[PBEsol] Ti2Ni5 [R-3m] (remark: another spin order may be lower): net magnetic moment = 2.00 μB per formula unit
[HSE06] monoclinic Ga3Mg2Ag2NaS8 [P2]: total spin moment = 0.00 μB/formula unit
[r2SCAN+U] monoclinic Fe2O5P [C2/c]: magnetic moment per formula unit = 0.00 μB
[r2SCAN] rhombohedral HfFe2PbO6 [R32] (remark: another spin order may be lower): total spin moment per formula unit = 10.0 μB
[r2SCAN] CaF2 [Pnma]: total spin moment = 0.00 μB per formula unit
[r2SCAN] rhombohedral AlPd: magnetic moment per formula unit = 0.00 μB
[r2SCAN] L21 AlZrCo2: total spin moment = 0.00 μB/formula unit
[r2SCAN] tetragonal NiBaC [P4322] (remark: the magnetic order is undecided): total spin moment = 0.2 μB/formula unit
[r2SCAN+D4] WOI4 [I4/m]: total magnetic moment = 0.00 μB per formula unit
[r2SCAN] tetragonal CaGeO3 (calcium metagermanate) [I4/mcm]: total spin moment per formula unit = 0.00 μB
[r2SCAN+rVV10] γ-lithium aluminium oxide: magnetic moment per formula unit = 0.00 μB
[HSE06] tetragonal RuZrCaSrO6 [I-4] (remark: another spin order may be lower): magnetic moment = 2.0 μB per formula unit
[r2SCAN] rhombohedral TaTlF6 [R-3]: magnetic moment = 0.00 μB/formula unit
[WC] tetragonal GaNi2Co [P4/mmm]: total magnetic moment = 1.96 μB per formula unit
[SCAN] L10 PtCr: magnetic moment per formula unit = 0.00 μB
[r2SCAN+rVV10] K2MgZnP2 [Ibam]: total magnetic moment = 0.00 μB per formula unit
[r2SCAN] cubic Hf3ScN [Pm-3m]: total magnetic moment per formula unit = 0.00 μB
[r2SCAN] tetragonal AlCu2Ni5 [I4/mmm]: net magnetic moment = 1.73 μB per formula unit
[PBEsol] tetragonal Cu2Nb2SiP [P4mm]: total spin moment = 0.00 μB per formula unit
[r2SCAN] Ti6Fe4GeC6As [Pmm2]: magnetic moment = 0.00 μB/formula unit
[rev-vdW-DF2] 1T-vanadium(IV) telluride (remark: other calculations of this phase find no net moment): net moment per formula unit = 0.76 μB
[r2SCAN] orthorhombic Li3CsI4 [Cmcm]: total magnetic moment = 0.00 μB per formula unit
[HSE06] monoclinic MoBO3 [C2/c]: total magnetic moment = 0.00 μB/formula unit
[r2SCAN+rVV10] Ga3Mo4Se11 [P321]: magnetic moment per formula unit = 0.00 μB
[r2SCAN] cubic AgTe [F-43m]: net moment = 0.00 μB/formula unit
[r2SCAN+U] orthorhombic PuBa2CsO5 [Immm]: magnetic moment = 0.00 μB/formula unit
[HSE06] hexagonal GaTi2 [P63/mmc]: magnetic moment = 0.80 μB per formula unit
[HSEsol] tetragonal Cu2TlS2 [I4/mmm]: total magnetic moment = 0.00 μB per formula unit
[HSEsol] K2GeBr6 [Fm-3m]: net magnetic moment = 0.00 μB per formula unit
[r2SCAN+U] trigonal Ni2ZnRb3F9 [P-3m1]: net magnetic moment = 0.00 μB/formula unit
[r2SCAN] tetragonal MgDy2S4 [I-42d] (remark: 4f moments left out): net magnetic moment = 0.00 μB per formula unit
[optPBE-vdW] rhombohedral GaMnPdBa [R3m] (remark: another spin order may be lower): net moment per formula unit = 3.45 μB